Calculated properties

NiZn3 (I4/mmm, tetragonal) was studied in r2SCAN+DMFT at 600 K with a fixed double counting, where its smaller of the magnetic-ion shares of the valence and conduction band edge states in DMFT, taken as 0 when no gap exists or a wide band sets it equals 0.00 % and its electronic heat capacity coefficient by DMFT equals 2.52 mJ/(mol K²).
Within r2SCAN+DMFT at 600 K with a fixed double counting, MnFe2CoBe8 (P-4m2) (double counting: fixed, bands: r2scan, kelvin: 600) is found to have a smaller of the magnetic-ion shares of the valence and conduction band edge states in DMFT, taken as 0 when no gap exists or a wide band sets it of 0.00 % and an electronic heat capacity coefficient by DMFT of 58 mJ/(mol K²).